{"formula": "cubic Au2Al (110)", "sg": "Fm-3m", "case": "17.0 Å film", "xc": "rev-vdW-DF2", "remark": "doubtful: it includes the strain energy of another functional's geometry", "surface formation energy [J/m^2]": 1.1}
{"formula": "orthorhombic CsVO2Cl2 (010)", "sg": "Pnma", "xc": "r2SCAN+rVV10", "surface formation energy [J/m^2]": 0.2}
{"formula": "Mg3Ga2Se6", "sg": "C2", "case": "(001) surface", "xc": "r2SCAN", "surface formation energy [J/m^2]": 0.4}
{"formula": "hexagonal BaBeSi (20-23)", "sg": "P63/mmc", "xc": "r2SCAN+rVV10", "surface formation energy [J/m^2]": 0.9}
{"formula": "GdTaO4", "sg": "P2/c", "case": "(11-1) surface", "xc": "r2SCAN", "surface formation energy [J/m^2]": 0.9}
{"formula": "rhombohedral Ru2CoNi (11-20)", "sg": "R-3m", "case": "6.5 Å film", "xc": "HSE06", "remark": "doubtful: it includes the strain energy of another functional's geometry", "surface formation energy [J/m^2]": 2.3}
{"formula": "Ta3W4Cr", "sg": "P4/mmm", "case": "(110) surface, 4.5 Å film", "xc": "PET-OMat-S (machine-learned potential)", "surface formation energy [J/m^2]": 2.7}
{"formula": "cubic Cs2KIrH6 (110)", "sg": "Fm-3m", "case": "9.3 Å film", "xc": "LDA", "remark": "doubtful: it includes the strain energy of another functional's geometry", "surface formation energy [J/m^2]": 0.4}
{"formula": "monoclinic SrPt2S4 (001)", "sg": "P21/m", "case": "top layer a half layer of Sr2S2, then S", "xc": "r2SCAN", "surface formation energy [J/m^2]": 0.6}
{"formula": "monoclinic CoSi (001)", "sg": "P21/c", "case": "no spin", "xc": "r2SCAN", "surface formation energy [J/m^2]": 2.0}
{"formula": "orthorhombic ErWB4 (041)", "sg": "Pbam", "xc": "r2SCAN", "surface formation energy [J/m^2]": 2.5}
{"formula": "orthorhombic Ga2Ge2S5 (101)", "sg": "Pna21", "xc": "r2SCAN", "remark": "may be polar", "surface formation energy [J/m^2]": 0.5}
{"formula": "hexagonal Sr3(BO3)P (10-12)", "sg": "P63/mmc", "xc": "r2SCAN", "surface formation energy [J/m^2]": 0.9}
{"formula": "monoclinic Hf5Te (201)", "sg": "C2/m", "xc": "r2SCAN", "surface formation energy [J/m^2]": 1.4}
{"formula": "Pd9Te4", "sg": "P21/c", "case": "(001) surface", "xc": "r2SCAN", "surface formation energy [J/m^2]": 0.8}
{"formula": "LiMg3Hg", "sg": "Cmcm", "case": "(010) surface", "xc": "r2SCAN", "surface formation energy [J/m^2]": 0.8}